Computed values

PET-OMat-S (machine-learned potential) predicts that Pd₄InGa₃Sn₄ [P4̄3m, no. 215] has a unit cell volume of 256.3 Å³ and a number of atoms in the cell of 12.
r2SCAN meta-GGA predicts that NpSn₃ [P4/mmm, no. 123] has a unit cell volume of 102.3 Å³, a number of atoms in the cell of 4 and a volume per atom of 25.57 Å³.
DFT (PBEsol) predicts that GaAlN₂ [R3m, no. 160] has a unit cell volume (hexagonal axes) of 131.3 Å³ and a number of formula units Z of 3.
HISS gives CoIn2 [I4/mcm] (remark: doubtful) a unit cell volume of 223.8 Å³ and a number of atoms in the cell of 12.
r2SCAN meta-GGA gives FePd₅ [Cmmm, no. 65] a unit cell volume of 174.8 Å³ and a number of formula units Z of 2.
r2SCAN meta-GGA gives LaAgIn₂ [I4/mmm, no. 139] a unit cell volume of 408.2 Å³ and a number of atoms in the cell of 16.
SevenNet-l3i5+D3(BJ) (machine-learned potential) predicts that LaYAl2O6 [R32] has a unit cell volume (hexagonal axes) of 317.8 Å³, a number of atoms in the cell of 30 and a volume per atom of 10.59 Å³.
r2SCAN meta-GGA predicts that Be₄ZrTi [Immm, no. 71] has a unit cell volume of 150.1 Å³ and a number of atoms in the cell of 12.
r2SCAN+D3(BJ)+SOC gives Cs2Ga2SeTe3 [C2] a unit cell volume of 597.6 Å³, a number of formula units Z of 2 and a volume per atom of 37.35 Å³.
r2SCAN meta-GGA predicts that Sr₄SnO₅ [P1, no. 1] has a unit cell volume of 171.5 Å³, a number of atoms in the cell of 10 and a volume per atom of 17.15 Å³.
DFT-LDA gives MgNiP [P4/nmm, no. 129] a unit cell volume of 82.10 Å³, a number of formula units Z of 2 and a volume per atom of 13.68 Å³.
r2SCAN meta-GGA gives Pd₅PtGa₂ [Pbam, no. 55] a unit cell volume of 235.2 Å³, a number of atoms in the cell of 16 and a volume per atom of 14.70 Å³.
r2SCAN meta-GGA predicts that TaWC₂ [P4/mmm, no. 123] has a unit cell volume of 42.93 Å³, a number of formula units Z of 1 and a volume per atom of 10.73 Å³.
r2SCAN meta-GGA gives Ta₇Co₆ [R3̄m, no. 166] a unit cell volume (hexagonal axes, Z = 3) of 551.9 Å³ and a volume per atom of 14.15 Å³.
DFT (PBEsol) predicts that ZrTa₂C [Cmmm, no. 65] has a unit cell volume (Z = 2) of 127.1 Å³.
r2SCAN meta-GGA predicts that Hg₄CdSe₄S [Imm2, no. 44] has a unit cell volume (20 atoms) of 573.0 Å³.
PBEsol+U gives MgLaNi₂P₂ [P3̄m1, no. 164] a unit cell volume (Z = 1) of 93.48 Å³.
DFT (PBEsol) gives NiCo [Pm-3m] a unit cell volume (2 atoms) of 21.09 Å³.
SevenNet-l3i5 (machine-learned potential) predicts that RbBrF₂ [R3̄m, no. 166] (remark: doubtful: it relaxed to a cell whose proportions differ from the given one's by over 8%) has a unit cell volume (hexagonal axes, Z = 3) of 329.2 Å³.
r2SCAN+SOC predicts that Zn₂Sc₂Zr [I4/mmm, no. 139] has a unit cell volume (10 atoms) of 197.6 Å³.
r2SCAN meta-GGA gives Ba₂PdAl₄Si₃ [P4̄m2, no. 115] a unit cell volume (Z = 1) of 214.7 Å³.
DFT (PBE) predicts that Cs2Pt [Fm-3m] has a unit cell volume (12 atoms) of 558.8 Å³.
r2SCAN meta-GGA predicts that hexagonal close-packed Ti has a unit cell volume of 34.61 Å³ and a number of atoms in the cell of 2.
r2SCAN meta-GGA predicts that CrMoCN [P3̄m1, no. 164] has a unit cell volume (Z = 2) of 73.40 Å³.
r2SCAN+U+rVV10 gives RbTl₂MnBr₆ [P1, no. 1] a unit cell volume of 658.8 Å³ and a number of atoms in the cell of 20.
r2SCAN meta-GGA gives Gd₃Au₅O₁₂ [C2/c, no. 15] a unit cell volume of 1076 Å³ and a number of formula units Z of 4.
DFT (PBEsol) predicts that VZn₈ [I4/mmm, no. 139] has a unit cell volume (Z = 2) of 247.1 Å³.
MACE-MPA-0 (machine-learned potential) predicts that RuInS₄ [P2₁/c, no. 14] has a unit cell volume (Z = 2) of 221.9 Å³.
DFT (PBEsol) predicts that Ti₂Mo₃ [C2/m, no. 12] has a unit cell volume of 154.4 Å³, a number of formula units Z of 2 and a volume per atom of 15.44 Å³.
rev-vdW-DF2 predicts that TaNbW₂Se₈ [Pmm2, no. 25] has a unit cell volume of 255.6 Å³ and a number of formula units Z of 1.
RPBE+D3 gives PbSnP2 [P3m1] a unit cell volume of 127.6 Å³ and a number of atoms in the cell of 4.
MS1 predicts that Ta3Nb2W [Cmmm] has a unit cell volume of 207.4 Å³ and a number of formula units Z of 2.